Calculated properties

r2SCAN gives BaLa3Ag4 [P4/mmm] a L* (CIELAB colour) of 77, an a* of -2, a CIE b* of 10 and a C* value in CIELAB color space of 11. r2SCAN gives AgCoSe4 [P2/m] a L* (CIELAB colour) of 74, an a* of 6, a CIE b* of 3 and a C* value in CIELAB color space of 6. r2SCAN gives Y2Al3Sn [Pmm2] a L* (CIELAB colour) of 79, an a* of 2, a CIE b* of 5 and a C* value in CIELAB color space of 5. r2SCAN predicts that CuAu4Zn2Ge [R-3m] has a L* (CIELAB colour) of 88, an a* of 0.00, a CIE b* of 3 and a C* value in CIELAB color space of 4.